First-principles data

Formula, Space group, Functional, Result
CuY3SiSe7, P6_3, r2SCAN meta-GGA, rms vibrational amplitude of yttrium along a single axis at T = 0 K 0.043 Å; rms vibrational amplitude of copper along a single axis at T = 0 K 0.052 Å; rms vibrational amplitude of silicon along a single axis at T = 0 K 0.047 Å; rms vibrational amplitude of selenium along a single axis at T = 0 K 0.042 Å
MnRb2O3, Cmcm, r2SCAN+U, rms vibrational amplitude of rubidium along a single axis at T = 0 K 0.050 Å; rms vibrational amplitude of manganese along a single axis at T = 0 K 0.039 Å; rms vibrational amplitude of oxygen along a single axis at T = 0 K 0.066 Å
Hf3MgN4, Pm-3m, r2SCAN meta-GGA, rms vibrational amplitude of magnesium along a single axis at T = 0 K 0.048 Å; rms vibrational amplitude of hafnium along a single axis at T = 0 K 0.026 Å; rms vibrational amplitude of nitrogen along a single axis at T = 0 K 0.050 Å
ferropseudobrookite (iron dititanate), -, r2SCAN+U, rms vibrational amplitude of iron along a single axis at T = 0 K 0.043 Å; rms vibrational amplitude of titanium along a single axis at T = 0 K 0.039 Å; rms vibrational amplitude of oxygen along a single axis at T = 0 K 0.057 Å